When tetragonal Li₃MgAl₄ in P4̄m2, tetragonal (fixed Li₃MgIn₄ cell) is calculated with r²SCAN, the DOS within ~0.2 eV of EF is 0.354 states/eV per atom.
When tetragonal Ta₂NbAl₂(101) in P4/mbm, tetragonal (12.4 Å slab) is calculated with r²SCAN, the DOS within ~0.2 eV of EF is 0.473 states/eV per atom.
We ran vdW-DF3-opt1 on Ta2MoN3 in R32 (-1% uniaxial strain along [0001]) and found that its DOS within ~0.2 eV of EF is 0.385 states/eV per atom, its elastic strain energy is 2.283 meV/atom and its uniaxial tensile stress (negative in compression) is -6.786 GPa.
When tetragonal Co₂Pt(001) in I4₁/amd, tetragonal (11.0 Å slab) is calculated with r²SCAN, the DOS within ~0.2 eV of EF is 0.835 states/eV per atom and the highest spin moment of any atom is 2.127 Bohr magnetons.
We ran r2SCAN+SOC on tetragonal HfZr₂Cu in P4/mmm, tetragonal (+0.8% biaxial strain parallel to (001)) and found that its DOS within ~0.2 eV of EF is 0.793 states/eV per atom, its mean Fermi speed is 2.769 10⁵ m/s, its elastic strain energy is 1.292 meV/atom and its avg. in-plane stress (+ = tension) is 1.043 GPa.
We ran TASK on monoclinic Fe₅Al in C2/m, monoclinic (spin-restricted) and found that its DOS within ~0.2 eV of EF is 1.513 states/eV per atom.
When orthorhombic MnFeGe in Pmmn, orthorhombic (+2.4% biaxial strain parallel to (001)) is calculated with LDA (VWN), the DOS within ~0.2 eV of EF is 0.664 states/eV per atom, the spin polarisation near the Fermi level is -39.69 % and the highest spin moment of any atom is 2.651 Bohr magnetons.
We ran r²SCAN on rock-salt CdO (fixed CaO cell) and found that its DOS within ~0.2 eV of EF is 0.076 states/eV per atom.
We ran BEEF-vdW on Mn2IrCo2PdGa2 in P-4m2 (-1.2% biaxial strain in the (001) plane) and found that its DOS within ~0.2 eV of EF is 0.334 states/eV per atom, its spin polarisation near the Fermi level is 66.86 % and its highest spin moment of any atom is 3.302 Bohr magnetons.
We ran HSE06 on cubic MgSc₂Ag in Fm3̄m, cubic and found that its DOS within ~0.2 eV of EF is 0.591 states/eV per atom, its mean Fermi speed is 5.374 10⁵ m/s, its Hill-averaged shear modulus GH is 37.15 GPa, its polycrystalline Young's modulus (Hill) is 93.75 GPa, its C11 is 92.19 GPa and its C12 is 52.34 GPa.
We ran HISS+SOC on AgCu2AuSn2 in I4mm (+1.8% shear strain between [110] and [001]) and found that its DOS within ~0.2 eV of EF is 0.264 states/eV per atom.
When tetragonal SrPd₂CdAl in I4̄m2, tetragonal is calculated with HSE06, the DOS within ~0.2 eV of EF is 0.371 states/eV per atom.
We ran r²SCAN on hexagonal La₃Rh₂In₃ in P6̄2m, hexagonal (fixed Sc₃Rh₂In₃ cell) and found that its DOS within ~0.2 eV of EF is 0.690 states/eV per atom.
When cubic Mg₂Cu₆B in Fm3̄m, cubic is calculated with r²SCAN, the DOS within ~0.2 eV of EF is 0.249 states/eV per atom.
We ran MN15-L on tetragonal Ti₂Ru in P4/mmm, tetragonal and found that its DOS within ~0.2 eV of EF is 0.779 states/eV per atom.
We ran GGA-PBEsol on Ru4Co5Ni in P-6m2 and found that its DOS within ~0.2 eV of EF is 1.108 states/eV per atom, its spin polarisation near the Fermi level is -19.38 % and its highest spin moment of any atom is 1.625 Bohr magnetons.
When MnIr in Cmmm is calculated with optB86b-vdW (remark: not the ground state), the DOS within ~0.2 eV of EF is 1.120 states/eV per atom, the mean Fermi speed is 2.875 10⁵ m/s, the spin polarisation near the Fermi level is 8.73 % and the highest spin moment of any atom is 1.315 Bohr magnetons.
We ran HSE06 on ZrTiAg in I4mm and found that its DOS within ~0.2 eV of EF is 0.367 states/eV per atom and its mean Fermi speed is 5.024 10⁵ m/s.
We ran v2-sregTM on orthorhombic Mg₈PdAu₂(001) in Immm, orthorhombic (6.2 Å slab) (remark: doubtful) and found that its DOS within ~0.2 eV of EF is 0.382 states/eV per atom.
When tetragonal TaO in P4/nmm, tetragonal (-1.2% [001] uniaxial strain) is calculated with rSCAN, the DOS within ~0.2 eV of EF is 0.614 states/eV per atom and the mean Fermi speed is 4.144 10⁵ m/s.
When a free-standing 2D crystal of SnZnS₂ (bilayer, 0° twist, S at the hollow site) is calculated with r²SCAN, the DOS within ~0.2 eV of EF is 0.218 states/eV per atom.
We ran r2SCAN+rVV10 on orthorhombic HfV₂N in Cmmm, orthorhombic and found that its DOS within ~0.2 eV of EF is 0.937 states/eV per atom and its mean Fermi speed is 2.106 10⁵ m/s.
We ran TPSS on ZrIrGa5 in P4/mmm and found that its DOS within ~0.2 eV of EF is 0.382 states/eV per atom.
We ran GGA-PBEsol on tetragonal LaZrBi in P4/nmm, tetragonal and found that its DOS within ~0.2 eV of EF is 1.021 states/eV per atom, its Hill-averaged shear modulus GH is 27.40 GPa, its polycrystalline Young's modulus (Hill) is 73.14 GPa, its C11 is 94.03 GPa, its C12 is 70.48 GPa and its C13 is 52.48 GPa.
When monoclinic Pb₂TeSe₄S₂ in C2, monoclinic is calculated with mBEEF, the DOS within ~0.2 eV of EF is 0.436 states/eV per atom.
When Ta4Au in Fmmm (-3% biaxial strain in the (010) plane, other dimensions held) is calculated with HSE06, the DOS within ~0.2 eV of EF is 0.652 states/eV per atom, the elastic strain energy is 51.14 meV/atom and the avg. in-plane stress (+ = tension) is -16.40 GPa.
When tetragonal AgCu₃In₃ in I4mm, tetragonal is calculated with MS-PBEl, the DOS within ~0.2 eV of EF is 0.336 states/eV per atom.
When orthorhombic TiWB₂ in Amm2, orthorhombic is calculated with r²SCAN, the DOS within ~0.2 eV of EF is 0.191 states/eV per atom and the mean Fermi speed is 4.958 10⁵ m/s.
When hexagonal YPtSn(101̄0) in P6̄2m, hexagonal (6.4 Å slab) is calculated with HSE06 (remark: doubtful), the DOS within ~0.2 eV of EF is 0.494 states/eV per atom.
When hexagonal AlB₂ in P6/mmm, hexagonal (+1% [11̄00] uniaxial strain) is calculated with GW (G0W0 from PBEsol), the DOS within ~0.2 eV of EF is 0.117 states/eV per atom.
When Zr4InN2S in P-6m2 is calculated with r2SCAN+D3(BJ)-ATM, the DOS within ~0.2 eV of EF is 0.373 states/eV per atom.
We ran r2SCAN+SOC on hexagonal W₃Ta₂C₅ in P6̄m2, hexagonal (fixed W₃Mo₂C₅ cell) and found that its DOS within ~0.2 eV of EF is 0.377 states/eV per atom.